Simulation summary

Am6WO12 (R-3) / r2SCAN / distance to the convex hull: 0.0 meV/atom / E_coh: 6.06 eV atom⁻¹ / mass density: 10.9 g/cm³ / formation energy with SOC: -3.172 eV atom⁻¹
RuGaSr2O6 (C2/m, no. 12) / r2SCAN / distance to the convex hull: 0.0 meV/atom / E_coh: 5.27 eV atom⁻¹ / mass density: 6.18 g/cm³